DFT results

Compound	Space group	Theory	Mass density [g/cc]	Energy relative to the most stable decomposition products [meV atom⁻¹]	Cohesive energy E_c [eV atom⁻¹]
HgNbO3	P-3	r²SCAN+rVV10	6.28	87	5.32